DFT results

We ran HSEsol on an ordered Cs<sub>0.5</sub>Rb<sub>0.5</sub>LaO<sub>2</sub>(11-20) slab (P-6m2) (t<sub>film</sub> = 7.4 Å) and found that its surface EA is 0.65 eV. We ran HSE06 on an AgCaSb(10-10) slab (P6<sub>3</sub>mc) (terminated by a half layer of Ca over AgSb, from the bulk band edges) and found that its surface EA is 1.50 eV. When a MnAg<sub>2</sub>TeO<sub>6</sub>(0001) slab (R3) (terminated by Ag over 3 O and Mn, from the bulk band edges) is calculated with HSE06, the surface EA is 3.44 eV. We ran HSE06 on the (121) surface of LaCrO3 (Pnma) (ending in 4 O over O, from the bulk band edges) and found that its surface EA is 1.95 eV. We ran r2SCAN on an IrCa<sub>3</sub>SrO<sub>6</sub>(0 1 0) slab (C2) (terminated by 2 Sr over 2 O, from the bulk band edges) and found that its surface EA is 2.07 eV. We ran r2SCAN on a NaKGeO<sub>3</sub>(1 0 0) slab (Pna2<sub>1</sub>) (terminated by Na (out of KNaGeO) over O, KGeO (out of KNaGeO), O, O and KNaGeO, from the bulk band edges) and found that its surface EA is 0.78 eV. We ran HSE06 on the (010) surface of wolframite-type MgMoO4 (P2/c) (ending in 2 O over Mg, from the bulk band edges) and found that its surface EA is 3.88 eV. We ran HSE06 on the (111) surface of brannerite-type CuV2O6 (C2/m) (ending in O over 2 O, from the bulk band edges) and found that its surface EA is 5.35 eV. We ran HSE06 on a CaFe<sub>2</sub>O<sub>7</sub>B<sub>2</sub>(10-11) slab (R32) (terminated by a half layer of CaO<sub>2</sub> over OB, Fe, O, O, O, Fe, OB and CaO<sub>2</sub>, from the bulk band edges) and found that its surface EA is 2.20 eV. When a γ-tantalum oxide nitride(0 1 0) slab (terminated by TaON over TaON, from the bulk band edges) is calculated with HSE06, the surface EA is 3.81 eV. We ran HISS on a freestanding sheet of SnCu<sub>2</sub>Cl<sub>6</sub> (R3) (number of layers: 2) (remark: doubtful) and found that its surface EA is 4.51 eV. We ran r2SCAN+U on a V<sub>3</sub>Ca<sub>2</sub>O<sub>8</sub>(3 1 -1) slab (C2/m) (terminated by 2 O over VO, from the bulk band edges) and found that its surface EA is 4.14 eV. We ran r2SCAN on the (101) surface of BaMgSi (Pnma) (ending in Ba over BaSi, from the bulk band edges) and found that its surface EA is 1.89 eV. When a BiCa<sub>4</sub>SbO(1 0 1) slab (I4mm) (terminated by a half layer of CaO over Ca, from the bulk band edges) is calculated with r2SCAN+rVV10, the surface EA is 1.70 eV. When a LaK<sub>3</sub>F<sub>6</sub>(0 1 0) slab (C2/m) (t<sub>film</sub> = 6.7 Å) is calculated with HISS+SOC, the surface EA is 1.26 eV. When the (10-1) surface of CaNiH3BP2O10 (C2/c) (ending in O (out of 3 O) over PO, H, 2 O (out of 3 O) and O, from the bulk band edges) is calculated with r2SCAN+U, the surface EA is 4.57 eV. We ran r2SCAN on the (101) surface of FeSeS (Pmn21) (ending in Se over Fe, from the bulk band edges) and found that its surface EA is 4.01 eV. We ran r2SCAN on the (001) surface of MgCdSi2P4 (I-4) (ending in half a plane of P over CdSi, from the bulk band edges) and found that its surface EA is 4.27 eV. When a Bi<sub>15</sub>YO<sub>24</sub>(0 1 1) slab (Pm) (terminated by 2 O over O and 2 O, from the bulk band edges) is calculated with HSE06, the surface EA is 3.59 eV. When the (1 1 0) surface of LiSbF<sub>4</sub> (lithium tetrafluoroantimonate(III)) (P2<sub>1</sub>3) (terminated by F over Li, from the bulk band edges) is calculated with HSE06, the surface EA is 2.05 eV. When a freestanding sheet of Al<sub>2</sub>Se<sub>3</sub> (dialuminum triselenide) (P3m1) (number of layers: 2) is calculated with r2SCAN+rVV10 (remark: doubtful: the smearing may have much effect on the result), the surface EA is 6.80 eV. When a CdAg<sub>2</sub>SiSeS<sub>3</sub>(1 1 0) slab (Cm) (terminated by a half layer of Se over Ag, from the bulk band edges) is calculated with HSE06, the surface EA is 4.79 eV. We ran HSE06 on an IrSr<sub>3</sub>LiO<sub>6</sub>(0 0 1) slab (C2/c) (terminated by O over LiSr, from the bulk band edges) and found that its surface EA is 3.17 eV. When a rock salt rubidium fluoride(2 1 0) slab (terminated by a half layer of RbF over RbF, from the bulk band edges) is calculated with HSE06, the surface EA is -0.41 eV.